When Ba2EuNbO6 in C2/c, #15 (T = 300 K) is calculated with r2SCAN, the intragrain lattice thermal conductivity along a for a grain size of 100 nm is 1.3 W m⁻¹ K⁻¹, the b-axis lattice thermal conductivity of a single 100 nm grain is 1.4 W m⁻¹ K⁻¹ and the grain-interior phonon thermal conductivity parallel to c at 100 nm grain size is 1.3 W m⁻¹ K⁻¹. We ran r2SCAN+rVV10 on Na2Cr2VTe6 in C2/m and found that its electron occupation of the 3d subshell per chromium atom is 4.9, its occupied Cr 3d band center relative to the Fermi level is -2.02 eV, its electron occupation of the 3d subshell per vanadium atom is 3.8, its occupied V 3d band center relative to the Fermi level is -1.44 eV, its electron occupation of the 5s subshell per tellurium atom is 1.8 and its occupied Te 5s band center relative to the Fermi level is -10.90 eV. When Li3Y2PuSe6 in C2/m is calculated with r2SCAN, the volume per atom is 24 Å³ per atom. We ran r2SCAN+rVV10 and r2SCAN on TlHgAsS3 in Cmce, #64 and found that its Froehlich coupling parameter of the electron polaron is 1.61, its electron polaron binding energy Ep is 33 meV, its polaron mass for electrons is 0.66 m_0 and its average LO phonon energy is 20 meV. When Zr3Ni4Si3Ge in Imm2, #44 is calculated with v2-sregTM, the calculated Eg is 0.0 eV. We ran PBEsol on fergusonite YNbO4 in C2/c and found that its orientationally averaged effective hole mass (harmonic average) is 1.769 m_0. We ran r2SCAN on CaPtIn in Pnma and found that its ratio of absorption cross-section to particle volume for a small sphere suspended in water at wavelengths of 400 to 700 nm is 21 μm²/μm³ and its ratio of absorption cross-section to particle volume for a small sphere suspended in water at wavelengths of 700 to 1350 nm is 6.7 μm²/μm³. We ran AM05 on Pb substituting for Si (site 2 of 3) in La2Pt3SnSi4 in C222 (1 in 12) (remark: doubtful: it includes the strain energy of another functional's geometry) and found that its substitutional energy is 2.5 eV. When C14H10FNO2 in P21, #4 is calculated with r2SCAN+rVV10, the electron effective mass m* is 5.10 m_0. When a F vacancy in SrSb2F12 in P-1, #2 (Wyck. 2i, x/a = 0.44, y/b = 0.79, z/c = 0.09) is calculated with r2SCAN+rVV10 with HSE06 band edges (remark: further charges may be stable), the PL band width W(300 K) for hole capture by the 0 state is 0.80 eV. We ran r2SCAN with spin–orbit coupling on K2NaP in P63/mmc, #194 and found that its r²SCAN bandgap including SOC is 0.83 eV. When Hf3NiPd3As4 in Pm is calculated with r2SCAN, the heat of formation is -0.8 eV atom⁻¹. We ran r2SCAN on Au2SnAs in R-3m, #166 and found that its shortest Au–As bond length is 2.69 Å and its shortest Au–Sn bond length is 2.84 Å. When Y2Pd3Ga4 in Cmce, #64 is calculated with r2SCAN, the electron occupation of the 4p subshell per gallium atom is 2.2 and the occupied Ga 4p band center relative to the Fermi level is -2.96 eV. When Sc3In in P63/mmc, #194 (constrained to the Ti3In lattice) is calculated with PET-OMAD-S (machine-learned potential), the lowest zone-center optical phonon frequency (negative if imaginary) is 136.4 cm^-1. When BiS in P-3m1, #164 is calculated with r2SCAN+D3(BJ) (remark: doubtful), the density of states within about 0.4 eV of the Fermi energy is 0.136 states/eV per atom. When the (114) surface plane of La3Pd4Si4 in Immm, #71 (terminated by Si over Si and LaPd) is calculated with r2SCAN, the surface relaxation Δz of the outer Si atoms (relative to the slab center, outward positive) is -0.28 Å. We ran HSE06 on CdZn4O5 in R3m (+3% biaxial strain in the (0001) plane) and found that its calculated smallest direct gap is 1.781 eV, its elastic strain energy is 14.90 meV atom⁻¹ and its average in-plane stress (σxx + σyy)/2 (tensile > 0) is 6.072 GPa. When YNiO3 in R-3c, #167 is calculated with HSE06, the calculated Eg (one spin channel) is 4.01 eV. We ran r2SCAN+rVV10 with HSE06 band edges on Ima2 Ba2In2O5(100) on Pm-3m BaSnO3(100) and found that its VBO (Ba2In2O5 relative to BaSnO3) is 2.19 eV and its CBO (Ba2In2O5 relative to BaSnO3) is 1.78 eV. When In2Al2AsBi3 in R3m, #160 is calculated with PBEsol (remark: doubtful; metallic, and in good metals electrons carry most of the heat; the lattice part leaves out scattering by electrons, so may be too high), the lattice contribution to the c-axis thermal conductivity at room temperature is 1.645 W m⁻¹ K⁻¹. We ran r2SCAN on ZrIn2Si in I4/mmm and found that its volume per atom is 20 Å³ per atom. When 1T-VS2 is calculated with r2SCAN+rVV10, the ratio of absorption cross-section to particle volume for a small sphere suspended in water at wavelengths of 400 to 700 nm is 16 μm²/μm³ and the ratio of absorption cross-section to particle volume for a small sphere suspended in water at wavelengths of 700 to 1350 nm is 5.6 μm²/μm³. When Mg6PdAg3 in P21/m, #11 is calculated with r2SCAN, the Pd 4d PDOS at EF (states/eV/Pd atom) is 0.12 and the Ag 4d PDOS at EF (states/eV/Ag atom) is 0.024.